Computed values

Crystal	Space group	Method	Total spin moment per formula unit [μB]
MnZnCr4O8	I-4m2	PBE+U	0.00
In<sub>2</sub>Y<sub>4</sub>O	P2<sub>1</sub>/m	r2SCAN	0.25
Ag2MgSiSe3S	Pc	r2SCAN	0.00
MoY<sub>2</sub>O<sub>6</sub>	C2/c	r²SCAN+U+rVV10	0.00